Computed values

## Ta6Ca4O19 [I23, #197]
the Bethe-Salpeter equation (on r²SCAN's bands) results
binding energy of the lowest singlet exciton by the Bethe-Salpeter equation: 0.509 eV
height of the lowest singlet exciton above the lowest triplet: 31.8 meV
best-polarised oscillator strength of the first bright exciton: 1.8 per nm³
total oscillator strength of the first bright exciton: 1.82 per nm³
separation of the lowest singlet from the first that isn't dark: 152 meV
height of the first bright exciton above the lowest singlet: 152 meV